Calculated properties

crystal & symmetry & case & theory & remark & result \\
\hline
Fe3NiPt2 & C2/m, no. 12 & at a pressure of 3 GPa & EAM (force field) & - & volume per atom 11.8 Å³/atom \\
CoGeSr & P4/nmm, no. 129 & - & r²SCAN+rVV10 & - & slope of ln(magnetic moment) vs. ln(volume) 0.70; bulk modulus 25.3 GPa \\
BiCu2InSe4 & I-42m, no. 121 & - & r²SCAN with spin–orbit coupling & - & magnitude of the valence-band spin splitting 37 meV; conduction-band spin splitting 220 meV; conduction-band spin-splitting coefficient α 1.4 eV Å \\
Ag2AlBa8 & Cm, no. 8 & - & r²SCAN & - & density of electronic states at εF 0.90 per eV per atom \\
BaO2SrTe2Zn2 & P3m1, no. 156 & hole-type charge carriers & HSE06 with spin–orbit coupling & - & peak relaxation-time-normalized power factor at 300 K 5.4 ×10¹⁰ W/(m K² s); peak relaxation-time-normalized power factor at 600 K 12 ×10¹⁰ W/(m K² s); peak relaxation-time-normalized power factor at 900 K 18 ×10¹⁰ W/(m K² s) \\
Fe5Sc & F-43m, no. 216 & - & r²SCAN & metallic, and in good metals electrons carry most of the heat & Pugh's ductility index (B/G) 1.95; compressional wave velocity 5.77 km s⁻¹; transverse speed of sound 3.19 km s⁻¹; average sound velocity 3.55 km s⁻¹; Debye temperature 446 K; lower limit of lattice thermal conductivity 1.2 W/mK \\
InO19Ta7 & P-6c2, no. 188 & - & r²SCAN+rVV10 & - & shear modulus of elasticity 55 GPa; modulus of elasticity 152 GPa \\
Ca2Rh3IrGa4 & P-4m2 & - & r²SCAN & - & DOS(EF) (with SOC) 0.34 per eV per atom \\
Au7GaAl2 & C2/c & - & r²SCAN & - & DOS(EF) (with SOC) 0.27 per eV per atom \\
B6Ce4Fe3 & R-3m, no. 166 & - & r²SCAN & - & density of electronic states at εF 0.64 per eV per atom \\
CdNdTl & P63/mmc, no. 194 & - & r²SCAN & - & N_5d(EF) of Nd in states/(eV·Nd atom) 0.92; N_4d(EF) of Cd in states/(eV·Cd atom) 0.017; N_6s(EF) of Tl in states/(eV·Tl atom) 0.010; N_6p(EF) of Tl in states/(eV·Tl atom) 0.42 \\
As5Cs3O9 & P31m, no. 157 & n-type conduction & HSE06 with spin–orbit coupling & - & thermopower at 600 K for a doping level of 1e+18 cm⁻³ -531 μV/K; thermopower at 600 K for a doping level of 1e+19 cm⁻³ -335 μV/K; thermopower at 600 K for a doping level of 1e+20 cm⁻³ -154 μV/K; thermopower at 600 K for a doping level of 1e+21 cm⁻³ -44 μV/K \\
Cl12CuMn5 & C2/m, no. 12 & - & r²SCAN+U+rVV10 & - & b-axis electron effective mass 4.1 m0 \\
Pd4ScZr3 & I4/mmm, no. 139 & - & r²SCAN & metallic, and in good metals electrons carry most of the heat & Pugh's ductility index (B/G) 4.85; compressional wave velocity 4.57 km s⁻¹; transverse speed of sound 1.84 km s⁻¹; average sound velocity 2.08 km s⁻¹; Debye temperature 234 K; lower limit of lattice thermal conductivity 0.66 W/mK \\
Zn2Cd3SeS4 & Cm & - & r²SCAN & - & volume per atom 23.5 Å³/atom \\
Hg2Mg2S3Se & R3m, no. 160 & - & GGA-PBEsol & - & bulk modulus B 56 GPa \\
CrHfO5 & I212121, no. 24 & - & r²SCAN+rVV10 & - & mass per unit volume 4.91 g cm⁻³; E_coh 6.00 eV atom⁻¹ \\
potassium thioarsenite & P213, no. 198 & - & r²SCAN+rVV10 & - & one-dimensional rms displacement of K atoms at 0 K 0.067 Å; one-dimensional rms displacement of As atoms at 0 K 0.051 Å; one-dimensional rms displacement of S atoms at 0 K 0.063 Å \\
AuS3SnTl & P21/m, no. 11 & - & r²SCAN+rVV10 & - & electron effective mass m* 0.60 m0 \\
AsRuSb & Pmn21, no. 31 & - & r²SCAN & - & ion-clamped dielectric constant 21.6; ionic dielectric constant ε_ion 12.7; n 4.64; birefringence magnitude 0.875; reflectance in the transparent region below the gap 0.417; electronic part of the polarisability (αel) 12.0 Å³ per formula unit \\
BKNa2O3 & Pmmn, no. 59 & - & r²SCAN & - & energy above hull (E_hull) 0.0 meV atom⁻¹; E_coh 4.68 eV atom⁻¹; mass per unit volume 2.58 g cm⁻³ \\
P212121 KAs(001) on I4/mmm Sr4As2O(101) & - & - & r²SCAN+rVV10 & - & ideal work of separation (W_sep) 0.59 J/m^2; shortest interatomic distance across the interface 2.73 Å; interfacial dipole shift -0.22 eV \\
BiF6Tl & Fm-3m, no. 225 & +2.4% [001] uniaxial strain, lateral dimensions fixed & HSE & - & mean nearest-neighbour (NN) spacing 2.188 Å; distance from fluorine to the closest atom in its first coordination shell 2.162 Å; distance from fluorine to the furthest atom in its first coordination sphere 2.300 Å \\
Ga2MgN4Si & R-3, no. 148 & - & r²SCAN & - & mass per unit volume 3.15 g cm⁻³; E_coh 4.57 eV atom⁻¹ \\
AlMg2Ru & P4mm, no. 99 & - & r²SCAN & - & principal component of the electric field gradient at the ruthenium site 6.20 ×10²¹ V/m²; EFG asymmetry (Ru) 0.00; magnitude of e²qQ/h at the Ru site 69.0 MHz; highest nuclear quadrupole resonance frequency of ruthenium 20.7 MHz; principal component of the electric field gradient at the aluminum site 1.97 ×10²¹ V/m²; EFG asymmetry (Al) 0.00 \\
CrH2Li2O10P2V & P-1, no. 2 & - & r²SCAN+U & - & Curie-Weiss temperature θCW 38 K \\
SiS2 & P21/c & at 600 K & r²SCAN+rVV10 & - & median phonon MFP for thermal transport 9.9 nm; thermal-conductivity-weighted median phonon group velocity 2.2 km s⁻¹; median relaxation time of heat-carrying phonons 4.1 ps \\
rhombohedral molybdenum disulfide & - & - & r²SCAN with spin–orbit coupling & The undoped crystal's own electrons and holes change the coefficient by 10 μV/K or more up to 10¹⁸ per cm³ at 900 K, and the second set's often at heavier doping and lower temperature too. Those values hang on the gap, and on giving electrons and holes the same relaxation time. r2SCAN usually makes a gap too narrow. HSE06 gives these bands a gap of 1.41 eV & a-axis Seebeck coefficient αa (undoped, T = 600 K) -145 μV/K; a-axis Seebeck coefficient αa (undoped, T = 900 K) -70 μV/K; c-axis Seebeck coefficient αc (undoped, T = 600 K) 186 μV/K; c-axis Seebeck coefficient αc (undoped, T = 900 K) 81 μV/K \\
MgAgAs-type ErPdSb & - & n-type conduction & HSE & - & peak relaxation-time-normalized power factor at 300 K 23 ×10¹⁰ W/(m K² s); peak relaxation-time-normalized power factor at 600 K 54 ×10¹⁰ W/(m K² s); peak relaxation-time-normalized power factor at 900 K 90 ×10¹⁰ W/(m K² s) \\
AlAsGa3N3 & Pm, no. 6 & - & HSE & - & ΔHf -0.42 eV atom⁻¹ \\
NbPd3(112) (I4/mmm) on a tin dioxide (100) (P42/mnm) substrate, fit 2 & - & - & r²SCAN+rVV10 with HSE06 band edges & this method failed a lab check: a barrier's change between two metals on one substrate & n-type Schottky barrier height 0.0369 eV; p-type Schottky barrier height 2.82 eV \\
HfFeNiSi2 & I-4m2 & - & r²SCAN & - & calculated band gap 0.00 eV \\